As measured, Eu2O2(SO4) (C2/c) has a Debye temperature of 360 K (powder, calorimetric, common value for Y, La and Eu compounds, +/-50 K, heat-pulse calorimetry). Within HSEsol, Eu2O2(SO4) [C2/c] is found to have a Debye characteristic temperature of 411 K. In experiments on NiSe2 (Pa-3), the Debye temperature is 297 K (calorimetric, near 0 K, from T^3 law). pyrite-type NiSe2 [Pa-3] was studied in PBE0, where its Debye characteristic temperature equals 361 K. As measured, V2O3 (R-3c) has a Debye temperature of 580 K. corundum-type V2O3 [R-3c] was studied in HSE06+D3, where its Debye characteristic temperature equals 688 K.